DFT results

r2SCAN with HSE06 band edges run on BiB2O4F (space group P32), F on O's site, site 3a at 0.15 0.59 0.31 (remark: further charges may be stable) finished: ZPL position for hole capture by a center of charge -1 = 3.87 eV, Franck-Condon shift d_FC for capture of a hole by a center of charge -1 = 1.20 eV, mean energy of the phonons coupled to hole capture by a centre of charge -1 = 47 meV, classical barrier for nonradiative hole capture in charge state -1 = 1.49 eV, E_em (radiative h⁺ capture, initial charge -1) = 2.67 eV, spectral width of the emission at T = 300 K (h⁺ capture, initial q = -1) = 0.66 eV
DFT-HSE06 run on gold indium silicide Au5InSi (space group P4/mmm) finished: calculated VBM–CBM gap = 0.00 eV
r2SCAN+U run on PmCrWO6 (space group P-31c) finished: shortest W–O distance = 1.92 angstrom, shortest Cr–O distance = 1.98 angstrom, shortest Pm–O distance = 2.38 angstrom
r2SCAN+rVV10 run on rubidium mercury tin selenide Rb2HgSnSe4 (space group I-42m) finished: K_0 = 24 GPa
DFT-r2SCAN run on copper gold sulfide Cu3AuS2 (space group P1) finished: rms vibrational amplitude of Cu in the a direction at 298 K = 0.153 angstrom, RMS atomic displacement (Cu, b axis, 298 K) = 0.184 angstrom, r.m.s. amplitude of thermal vibration of Cu along the c-axis at T = 298 K = 0.138 angstrom, rms vibrational amplitude of Au in the a direction at 298 K = 0.131 angstrom, RMS atomic displacement (Au, b axis, 298 K) = 0.138 angstrom, r.m.s. amplitude of thermal vibration of Au along the c-axis at T = 298 K = 0.119 angstrom
r2SCAN+rVV10 run on barium gold oxide Ba5Au2O2 (space group C2/m) finished: Drude plasma energy ħΩ_p = 1.92 eV, √⟨v_F²⟩ = 3.08 ×10⁵ m/s, λ × ρ_0 = 43.1 ×10⁻¹⁶ Ω m², minimum plasma frequency = 1.84 eV, maximum plasma frequency = 2.04 eV, product of resistivity and electron mean free path along the most favourable axis = 39.7 ×10⁻¹⁶ Ω m²
MACE-MPA-0 (machine-learned potential) run on Ca2ScAuO6 (space group Fm-3m) finished: atomic volume = 12.9 A^3/atom
DFT-r2SCAN run on ScAg2 (space group Cmcm) finished: calculated VBM–CBM gap = 0.00 eV
r2SCAN+rVV10 run on yttrium copper telluride Y7Cu3Te12 (space group P1) finished: calculated smallest direct gap including spin–orbit coupling (SOC) = 1.28 eV
r2SCAN shifted to the HSE06 gap run on BaAgHgF6 (space group P1) finished: direct absorption onset at α = 1 μm⁻¹ = 3.55 eV, calculated offset of the absorption onset above the band gap = 0.52 eV, direct absorption onset at α = 10 μm⁻¹ = 5.31 eV, direct absorption coefficient at 589 nm = 0.00 per μm, maximum theoretical PV efficiency for a 0.5-micrometer-thick absorber (direct absorption only) = 0.6 %
r2SCAN+U run on cadmium iron protactinium oxide CdFe2PaO6 (space group P1) finished: V_zz(Cd) = 5.49 ×10²¹ V/m², EFG asymmetry parameter η at the Cd site = 0.44
DFT-r2SCAN run on CaO2H2 (space group C2/c) finished: square root of the per-axis mean-square displacement (MSD) of Ca at 298 K = 0.094 angstrom, square root of the per-axis mean-square displacement (MSD) of O at 298 K = 0.107 angstrom, square root of the per-axis mean-square displacement (MSD) of H at 298 K = 0.189 angstrom
DFT-r2SCAN run on palladium zinc selenide Pd5ZnSe (space group P4/mmm), neutral vacant Zn site (VZn), at the Zn-rich extreme finished: formation energy before geometry optimization = 2.78 eV
DFT-r2SCAN run on intermetallic VWIr6 (space group P4/mmm) finished: Drude plasma energy ħΩ_p = 5.53 eV, √⟨v_F²⟩ = 5.92 ×10⁵ m/s, λ × ρ_0 = 10.5 ×10⁻¹⁶ Ω m², minimum plasma frequency = 5.45 eV, maximum plasma frequency = 5.58 eV, product of resistivity and electron mean free path along the most favourable axis = 10.3 ×10⁻¹⁶ Ω m²
DFT-HSE06 run on lanthanum titanium tantalum oxide LaTiTaO6 (space group Pna2_1) finished: electronic part of the relative permittivity (ε_el) = 4.77, index of refraction = 2.18, refractive index anisotropy (Δn) = 0.115, below-gap reflectance = 0.138, electronic polarizability α_e = 15.1 Å³ per formula unit
r2SCAN+rVV10 run on potassium lead indium bromide KPbInBr6 (space group P-31c) finished: absolute value of eQV_zz/h at the bromine nucleus = 160 MHz, highest ν_NQR(Br) = 89.3 MHz